First-principles data

DFT (PBEsol) run on BaSrMg₂Ag₂ [No. 42] finished: cell volume = 692.6 Å³, number of atoms in the cell = 24
r2SCAN meta-GGA run on Li4AgGaAl2 [P-4m2] finished: cell volume = 121.4 Å³, number of formula units Z = 1
r2SCAN meta-GGA run on SrRuSbO₆ [No. 162] finished: cell volume = 254.5 Å³, number of atoms in the cell = 18
r2SCAN meta-GGA run on Sc₅SnS₄ [No. 12] finished: cell volume = 383.4 Å³, number of formula units Z = 2, volume per atom = 19.17 Å³
vdW-DF-cx run on CdGaS₂Cl [No. 156] finished: cell volume (5 atoms) = 111.4 Å³
r2SCAN+U run on SrLaCoFeO₆ [No. 8] finished: cell volume (20 atoms) = 228.0 Å³, volume per atom = 11.40 Å³
SevenNet-l3i5 (machine-learned potential) run on MoCuAl₄ [No. 139] finished: cell volume = 214.0 Å³, number of atoms in the cell = 12
PET-OMat-S+D3(BJ) (machine-learned potential) run on Zn₂Ga₃AlO₈ [No. 166] finished: cell volume (hexagonal axes) = 434.9 Å³, number of atoms in the cell = 42
PBE+D3(BJ) run on CuO [No. 194] finished: cell volume (12 atoms) = 151.2 Å³, volume per atom = 12.60 Å³
r2SCAN+rVV10 run on SnSi₃ [No. 115] finished: cell volume = 93.04 Å³, number of formula units Z = 1, volume per atom = 23.26 Å³
MEAM (force field) run on Co₄Cu₃ [No. 166] finished: cell volume (hexagonal axes, Z = 3) = 240.2 Å³
r2SCAN+rVV10 run on Ca₂ThS₃ [No. 194] finished: cell volume = 275.9 Å³, number of atoms in the cell = 12
HSE06 hybrid DFT run on SrLaCu₂O₄ [No. 51] finished: cell volume = 240.8 Å³, number of atoms in the cell = 16
rev-vdW-DF2 run on ZrSnPtS₄Se₂ [No. 8] finished: cell volume = 418.8 Å³, number of atoms in the cell = 18
r2SCAN meta-GGA run on VRh₆Al [No. 123] finished: cell volume (Z = 1) = 108.2 Å³
SevenNet-0 (machine-learned potential) run on KAgPbF₆ [No. 149] finished: cell volume = 175.9 Å³, number of formula units Z = 1
r2SCAN meta-GGA run on rock-salt ScSb [No. 225] finished: cell volume = 203.5 Å³, number of formula units Z = 4
r2SCAN+U+rVV10 run on Mn13V2O30 [R-3] finished: cell volume (hexagonal axes, 135 atoms) = 1613 Å³
DFT-LDA run on tetragonal BaTiO₃ finished: cell volume (5 atoms) = 61.82 Å³
r2SCAN meta-GGA run on Cu₂MnSiS₃Se [No. 8] finished: cell volume = 305.7 Å³, number of formula units Z = 2, volume per atom = 19.11 Å³
PET-OMat-S+D3(BJ) (machine-learned potential) run on t-Te finished: cell volume (3 atoms) = 98.21 Å³, volume per atom = 32.74 Å³
r2SCAN+rVV10 run on CuPbOS [No. 129] finished: cell volume (8 atoms) = 163.3 Å³
PBE+U run on Fe2Mn3O8 [Cmce] finished: cell volume = 581.9 Å³, number of atoms in the cell = 52
PET-OMAD-S (machine-learned potential) run on TaC [P63mc] finished: cell volume = 165.1 Å³, number of formula units Z = 6, volume per atom = 13.76 Å³